When Al$_{12}$Mg$_{16}$Y (I$\bar{4}$3m) is calculated with r2SCAN meta-GGA, the bulk modulus B is 56 GPa. We ran r2SCAN meta-GGA on HfMoZnZr (P4mm) and found that its bulk modulus B is 127 GPa. When AgMg$_2$Sn (P4/mmm) is calculated with r2SCAN meta-GGA, the bulk modulus B is 56 GPa. We ran r2SCAN+U on AlCuMn$_2$O$_6$ (Ibca) and found that its bulk modulus B is 199 GPa. We ran r2SCAN meta-GGA on Fe3Co4Rh (P4/mmm) and found that its bulk modulus B is 202 GPa. We ran r2SCAN meta-GGA on MoPd3Si2 (P4/mmm) and found that its bulk modulus B is 203 GPa. We ran DFT (PBEsol) on Al$_3$As$_4$B$_3$Sb$_2$ (P3m1) and found that its bulk modulus B is 80 GPa. We ran r2SCAN meta-GGA on InN$_3$Ti$_4$ (P6$_3$/mmc) and found that its bulk modulus B is 203 GPa.